First-principles data

ScMo2B4 [Immm] by PET-OMAD-S (machine-learned potential) => Voigt–Reuss–Hill shear modulus 185.9 GPa, Young's modulus E in the Hill approximation 444.5 GPa, ν (Hill average) 0.195, longitudinal sound speed in the polycrystalline material 8.516 km s⁻¹, transverse acoustic velocity v<sub>T</sub> in polycrystalline form 5.240 km s⁻¹, Θ<sub>D</sub> (elastic) 804.1 K